Computed values

Y2LiRbSe4 [No. 63] was studied in DFT (r2SCAN), where its r2SCAN band gap without spin-orbit coupling equals 1.94 eV. Within DFT (r2SCAN), Pb3S2Cl2 [No. 12] is found to have a r2SCAN band gap without spin-orbit coupling of 1.90 eV. Within DFT (r2SCAN), zircon-type CrCaO4 is found to have a r2SCAN band gap without spin-orbit coupling of 2.60 eV. Within DFT (r2SCAN), RhGeTe3 [No. 148] is found to have a r2SCAN band gap without spin-orbit coupling of 0.32 eV. Within DFT (r2SCAN), C24H28N4O14 [P1] is found to have a r2SCAN band gap without spin-orbit coupling of 1.74 eV. Within DFT (r2SCAN), InNaP2O7 [No. 14] is found to have a r2SCAN band gap without spin-orbit coupling of 4.78 eV. Within DFT (r2SCAN), Cd2MgCs2Se4 [No. 12] is found to have a r2SCAN band gap without spin-orbit coupling of 2.23 eV. K4V2O5S2 [C2/m] was studied in DFT (r2SCAN), where its r2SCAN band gap without spin-orbit coupling equals 1.98 eV. K2RbCsOI2 [No. 107] was studied in DFT (r2SCAN), where its r2SCAN band gap without spin-orbit coupling equals 1.87 eV. Ba2B6O13H4 [No. 4] was studied in DFT (r2SCAN), where its r2SCAN band gap without spin-orbit coupling equals 6.06 eV. K2S2 [No. 189] was studied in DFT (r2SCAN), where its r2SCAN band gap without spin-orbit coupling equals 1.78 eV. Within DFT (r2SCAN), Cu2AsBr5 [P1] is found to have a r2SCAN band gap without spin-orbit coupling of 0.98 eV. Within DFT (r2SCAN), ThTl2Te3 [No. 12] is found to have a r2SCAN band gap without spin-orbit coupling of 1.61 eV. Within DFT (r2SCAN), RhYCa3O6 [No. 167] is found to have a r2SCAN band gap without spin-orbit coupling of 2.61 eV. KIn5S8 [C2/m] was studied in DFT (r2SCAN), where its r2SCAN band gap without spin-orbit coupling equals 1.92 eV. Within DFT (r2SCAN), BiY3S6 [No. 148] is found to have a r2SCAN band gap without spin-orbit coupling of 2.41 eV.